Simulation summary

With DFT (r2SCAN), we obtain for D019 ZrNi3 a reflectance (450 nm) of 62 %, a reflectance (550 nm) of 60 %, a reflectance (633 nm) of 61 % and a reflectance (650 nm) of 61 %.
With r2SCAN with spin–orbit coupling, we obtain for electrons in CsAuTe (space group Pmma) a highest power factor over relaxation time (300 K) of 3.5 ×10¹⁰ W/(m K² s), a highest power factor over relaxation time (600 K) of 9.2 ×10¹⁰ W/(m K² s) and a highest power factor over relaxation time (900 K) of 16 ×10¹⁰ W/(m K² s).
With PET-OMat-S (machine-learned potential), we obtain for Na2Ag2ThS4 (space group C2/m, #12) a lowest optical phonon at the zone centre (negative if imaginary) of 19.49 cm⁻¹.
Calculations on Ti3VN4 (space group Cmmm) with DFT (r2SCAN) yield a mean Bader basin volume (Ti) of 7.6 Å³, a mean Bader basin volume (V) of 8.1 Å³ and a mean Bader basin volume (N) of 11.1 Å³.